With r2SCAN+rVV10 with HSE06 band edges, we obtain for a cubic La$_2$O$_3$ (110)/Cu$_3$TaS$_4$ (110) stack a barrier height for holes going from La$_2$O$_3$ to Cu$_3$TaS$_4$ of -0.80 eV and a barrier height for electrons going from Cu$_3$TaS$_4$ to La$_2$O$_3$ of 1.26 eV.
With r2SCAN+rVV10 with HSE06 band edges, we obtain for a Na$_2$S$_5$ (001)/GeAsSe (001) stack a barrier height for holes going from Na$_2$S$_5$ to GeAsSe of 0.46 eV and a barrier height for electrons going from GeAsSe to Na$_2$S$_5$ of 0.96 eV.